Calculated properties

InTaO4 (indium tantalate) [C2] by hybrid DFT (HSE06) => formation energy per atom -2.44 eV atom⁻¹
Ba2 Rh1 Zn1 [P2_1/m] by DFT (r2SCAN) => formation energy per atom -0.30 eV atom⁻¹
C10H16O2 [Cc] by r²SCAN+rVV10 => formation energy per atom -0.26 eV atom⁻¹
Au3 Ca2 Pd3 [Pmmm] by DFT (r2SCAN) => formation energy per atom -0.65 eV atom⁻¹
Ca4GdO(BO3)3 (GdCOB) [Cm] by hybrid DFT (HSE06) => formation energy per atom -3.08 eV atom⁻¹
HfZrMoZn [F-43m] by PET-OMAD-S (machine-learned potential) => formation energy per atom -0.16 eV atom⁻¹
HfMoNb [I4mm] by hybrid DFT (HSE06) (remark: doubtful: it includes the strain energy of another functional's geometry) => formation energy per atom -0.04 eV atom⁻¹
Cu1 Ir1 Mg2 O6 [P2_1/c] by r²SCAN+U => formation energy per atom -1.68 eV atom⁻¹
Ag2 Be1 Si1 Te4 [I-42m] by PET-OMAD-S (machine-learned potential) => formation energy per atom -0.05 eV atom⁻¹
VIn2AlO6 [R3] by LAK (remark: doubtful: it includes the strain energy of another functional's geometry) => formation energy per atom -2.48 eV atom⁻¹
NiIrF6 [P-31c] by DFT (r2SCAN) => formation energy per atom -1.89 eV atom⁻¹
BaSe3 (barium triselenide) [C2/m] by r²SCAN+rVV10 => formation energy per atom -1.19 eV atom⁻¹
Ca4 Mn4 Sb1 Sn3 [P4mm] by DFT (r2SCAN) => formation energy per atom -0.57 eV atom⁻¹
C16H11Cl2CuN3O2 [P-1] by r²SCAN+rVV10 => formation energy per atom -0.15 eV atom⁻¹
Hf3Si2N6 [R-3m] by DFT (r2SCAN) => formation energy per atom -1.48 eV atom⁻¹
Ag5 Pd6 Sb1 [Immm] by DFT (r2SCAN) => formation energy per atom -0.20 eV atom⁻¹
Ga1 Rh1 Zr4 [I422] by DFT (r2SCAN) => formation energy per atom -0.55 eV atom⁻¹
Au2 Bi1 Na4 P1 [Amm2] by DFT-LDA => formation energy per atom -0.39 eV atom⁻¹
As2 Au3 Ca8 [Cmmm] by DFT (r2SCAN) => formation energy per atom -0.89 eV atom⁻¹
Al2 Os1 [I4/mmm] by MACE-MPA-0 (a learned potential that was trained on PBE), at its own relaxed structure and not DFT's => formation energy per atom -0.56 eV atom⁻¹
Ge1 Rh7 [Pmm2] by MACE-MPA-0 (machine-learned potential) => formation energy per atom -0.09 eV atom⁻¹
Ir1 O3 Sr1 [P6_3/mmc] by DFT (r2SCAN) => formation energy per atom -1.74 eV atom⁻¹
Ca2La4As3N2 [I4/mmm] by r²SCAN+rVV10 => formation energy per atom -1.47 eV atom⁻¹
Cd3 Cu9 Sb3 Se13 Sn1 [R3] by hybrid DFT (HSE06) => formation energy per atom -0.38 eV atom⁻¹
Co1 Mo1 [R-3m] by DFT (r2SCAN) => formation energy per atom 0.10 eV atom⁻¹
Ge1 Sn1 Te3 [P-31m] by rev-vdW-DF2 => formation energy per atom -0.13 eV atom⁻¹
In1 Sb2 Sc1 Se6 [Pm] by PET-OMat-S+D3(BJ) (machine-learned potential) => formation energy per atom -0.69 eV atom⁻¹
V3P [Pm-3n] by MS1 => formation energy per atom -0.64 eV atom⁻¹
C17H15NO5 [P-1] by r²SCAN+rVV10 => formation energy per atom -0.15 eV atom⁻¹
Al4 As3 Ga4 Sb5 [P3m1] by PET-OMat-S (machine-learned potential) => formation energy per atom -0.21 eV atom⁻¹
Ce2 K3 Se6 Ti1 [C2/m] by r²SCAN+rVV10 => formation energy per atom -1.79 eV atom⁻¹
SnNb6S8 [P-3] by DFT (r2SCAN) => formation energy per atom -1.17 eV atom⁻¹